First-principles data

trigonal cesium antimony bromide [No. 164] (gap: HSE06, wavelength: 589, thickness: 500) was studied in r²SCAN with spin-orbit coupling, by independent particles and with the shift to HSE06's gap, where absorption reaches 1 per μm (remark: by direct transitions alone, 0.09 eV above the indirect gap), where its photon energy at which the absorption coefficient reaches 1 μm⁻¹ with spin-orbit coupling equals 2.40 eV.